cubic FeLaBa₂O₆ in Fm3̄m
functional: r²SCAN+U
rms displacement along one axis at 0 K (Ba): 0.039 Å
rms displacement along one axis at 0 K (La): 0.031 Å
rms displacement along one axis at 0 K (Fe): 0.034 Å
rms displacement along one axis at 0 K (O): 0.064 Å

triclinic NaKS₂O₇ in P1̄
functional: r2SCAN
rms displacement along one axis at 0 K (K): 0.067 Å
rms displacement along one axis at 0 K (Na): 0.073 Å
rms displacement along one axis at 0 K (S): 0.049 Å
rms displacement along one axis at 0 K (O): 0.070 Å

orthorhombic GaScMgO₄ in Imma
functional: r2SCAN
rms displacement along one axis at 0 K (Mg): 0.049 Å
rms displacement along one axis at 0 K (Sc): 0.039 Å
rms displacement along one axis at 0 K (Ga): 0.035 Å
rms displacement along one axis at 0 K (O): 0.051 Å

trigonal PtMgAsO₆ in P3̄1c
functional: r2SCAN
rms displacement along one axis at 0 K (Mg): 0.053 Å
rms displacement along one axis at 0 K (Pt): 0.025 Å
rms displacement along one axis at 0 K (As): 0.033 Å
rms displacement along one axis at 0 K (O): 0.051 Å

monoclinic nickel formate dihydrate in P2₁/c
functional: r²SCAN+U+rVV10
rms displacement along one axis at 0 K (Ni): 0.045 Å
rms displacement along one axis at 0 K (H): 0.141 Å
rms displacement along one axis at 0 K (C): 0.066 Å
rms displacement along one axis at 0 K (O): 0.069 Å

tetragonal TiZnCu₂S₄ in I4̄2m
functional: r2SCAN
rms displacement along one axis at 0 K (Cu): 0.054 Å
rms displacement along one axis at 0 K (Zn): 0.050 Å
rms displacement along one axis at 0 K (Ti): 0.046 Å
rms displacement along one axis at 0 K (S): 0.052 Å

tetragonal Cu₂LuO₄ in I4₁/a
functional: r2SCAN
rms displacement along one axis at 0 K (Lu): 0.029 Å
rms displacement along one axis at 0 K (Cu): 0.037 Å
rms displacement along one axis at 0 K (O): 0.052 Å

rhombohedral Cu₃LaS₃ in R3̄
functional: r2SCAN
rms displacement along one axis at 0 K (La): 0.035 Å
rms displacement along one axis at 0 K (Cu): 0.054 Å
rms displacement along one axis at 0 K (S): 0.050 Å

LaNi2Si in R-3m
functional: r2SCAN
rms displacement along one axis at 0 K (La): 0.039 Å
rms displacement along one axis at 0 K (Ni): 0.044 Å
rms displacement along one axis at 0 K (Si): 0.051 Å

cubic LiEu₂CN₂I₃ in Fd3̄m
functional: r2SCAN
rms displacement along one axis at 0 K (Li): 0.108 Å
rms displacement along one axis at 0 K (Eu): 0.041 Å
rms displacement along one axis at 0 K (C): 0.059 Å
rms displacement along one axis at 0 K (N): 0.064 Å
rms displacement along one axis at 0 K (I): 0.046 Å

LaAu in Cmcm
functional: r2SCAN
rms displacement along one axis at 0 K (La): 0.039 Å
rms displacement along one axis at 0 K (Au): 0.038 Å

cubic Cr₃B₇O₁₃Br
functional: r²SCAN+U
rms displacement along one axis at 0 K (Cr): 0.043 Å
rms displacement along one axis at 0 K (B): 0.050 Å
rms displacement along one axis at 0 K (O): 0.048 Å
rms displacement along one axis at 0 K (Br): 0.048 Å

cotunnite-type thorium disulfide
functional: r2SCAN
rms displacement along one axis at 0 K (Th): 0.031 Å
rms displacement along one axis at 0 K (S): 0.051 Å

orthorhombic PtLaGe₂ in Cmcm
functional: r2SCAN
rms displacement along one axis at 0 K (La): 0.036 Å
rms displacement along one axis at 0 K (Pt): 0.031 Å
rms displacement along one axis at 0 K (Ge): 0.042 Å

tetragonal In₂AuCuTe₄ in I4̄
functional: r²SCAN+rVV10
rms displacement along one axis at 0 K (Cu): 0.054 Å
rms displacement along one axis at 0 K (Au): 0.049 Å
rms displacement along one axis at 0 K (In): 0.044 Å
rms displacement along one axis at 0 K (Te): 0.041 Å

trigonal CrNa₃Cl₆ in P3̄1c
functional: r²SCAN+U
rms displacement along one axis at 0 K (Na): 0.075 Å
rms displacement along one axis at 0 K (Cr): 0.048 Å
rms displacement along one axis at 0 K (Cl): 0.064 Å